First-principles data

When SbSe<sub>5</sub>Ta (Pm) is calculated with optB88-vdW, the cell volume is 245.6 Å³ and the number of atoms in the cell is 7.